Calculated properties

We ran PBEsol on TaH [Cccm, #66] and found that its cell volume (8 atoms) is 80.41 Å³.
We ran rev-vdW-DF2 on InBN2 [Pmma, #51] and found that its cell volume is 101.3 Å³ and its number of formula units Z is 2.
When Ti2ScCsO6 [C2/m, #12] is calculated with r2SCAN+rVV10, the cell volume is 594.4 Å³, the number of formula units Z is 4 and the volume per atom is 14.86 Å³.
When Si2SeS3 [F222, #22] is calculated with r2SCANh, the cell volume is 1292 Å³, the number of formula units Z is 8 and the volume per atom is 26.91 Å³.
We ran HSE06 on KHF2 [R-3m] and found that its cell volume (hexagonal axes, 12 atoms) is 209.1 Å³ and its volume per atom is 17.43 Å³.
When VNiO4 [P-1, #2] is calculated with r2SCAN+U, the cell volume (Z = 2) is 114.8 Å³.
When BaCsAsSe4 [P2_1/m, #11] is calculated with r2SCAN+rVV10, the cell volume is 471.0 Å³, the number of formula units Z is 2 and the volume per atom is 33.64 Å³.
When InGaAsSb [R3m] is calculated with r2SCAN, the cell volume (hexagonal axes, 12 atoms) is 347.1 Å³.
When VH4O2Cl2 [C2/m, #12] is calculated with r2SCAN (remark: not the ground state), the cell volume (18 atoms) is 226.5 Å³.
We ran vdW-DF3-opt1 on BaSr2BN3 [P4/mmm, #123] and found that its cell volume (7 atoms) is 130.7 Å³.
We ran r2SCAN on Co6LiP4 [P-6m2, #187] and found that its cell volume (Z = 1) is 120.6 Å³.
When Na2MnRhF7 [Imma] is calculated with PBE+U, the cell volume (44 atoms) is 614.7 Å³.
We ran PBE+D3 on cubic SrF2 [Fm-3m] and found that its cell volume is 198.5 Å³ and its number of formula units Z is 4.
When Li2GeSe3 [Imm2, #44] is calculated with r2SCAN+SOC, the cell volume (Z = 2) is 283.1 Å³.
When Pd9Ta2Mg [P4/mmm, #123] is calculated with r2SCAN, the cell volume (12 atoms) is 182.4 Å³.
We ran r2SCAN+rVV10 on W4SiTe8 [F-43m, #216] and found that its cell volume is 1280 Å³ and its number of atoms in the cell is 52.
We ran r2SCAN on NaSbO3 [Cmcm, #63] and found that its cell volume (20 atoms) is 235.6 Å³.
We ran LDA on MgCN2 [R-3m] and found that its cell volume (hexagonal axes, Z = 3) is 127.3 Å³.
When Kr [P6_3/mmc, #194] is calculated with r2SCAN+D3(BJ)-ATM+SOC, the cell volume (2 atoms) is 93.31 Å³.
When Pb2Li7 [P-3m1, #164] is calculated with r2SCAN, the cell volume (9 atoms) is 166.1 Å³.
When RbMgAuTe2 [Cmme] is calculated with SOGGA, the cell volume (20 atoms) is 644.2 Å³.
When gamma-CuBr is calculated with PBE+D3(BJ), the cell volume (Z = 4) is 182.2 Å³.
We ran r2SCAN on pyrite-type PtP2 and found that its cell volume (Z = 4) is 187.3 Å³.
When UNa3Se4 [Cmmm, #65] is calculated with r2SCAN+rVV10, the cell volume (Z = 2) is 403.0 Å³.
We ran r2SCAN on GaCuO [C2/m, #12] and found that its cell volume (144 atoms) is 1643 Å³.
When VTe2 [Pnnm, #58] is calculated with PBEsol (remark: not the ground state), the cell volume is 136.8 Å³ and the number of formula units Z is 2.
We ran PET-OMat-S (machine-learned potential) on CrAu5 [C2/m] and found that its cell volume (Z = 2) is 208.9 Å³.
We ran r2SCAN+rVV10 on CuC3NH4I [P-1, #2] and found that its cell volume is 246.2 Å³ and its number of formula units Z is 2.
When L10 GaTi [P4/mmm, #123] is calculated with PBEsol, the cell volume is 30.22 Å³ and the number of atoms in the cell is 2.
We ran vdW-DF-cx on SnGe [Imm2, #44] and found that its cell volume is 350.8 Å³ and its number of formula units Z is 6.
We ran vdW-DF2 on AuAg2Na3C6 [C2/m, #12] and found that its cell volume is 467.6 Å³, its number of formula units Z is 2 and its volume per atom is 19.49 Å³.
When GdSi [Pnma] is calculated with PBE0, the cell volume is 177.9 Å³ and the number of formula units Z is 4.